First-principles data

[MACE-MPA-0 (machine-learned potential)] AlBPSb (P3m1), +2.4% uniaxial strain parallel to [0001]: mean atomic volume = 20 Å3/atom
[r²SCAN+rVV10] Rb2PtTe2 (Immm): density = 6.01 g/cm3, ΔE vs. competing phases = -53 meV atom⁻¹, cohesive energy = 3.50 eV atom⁻¹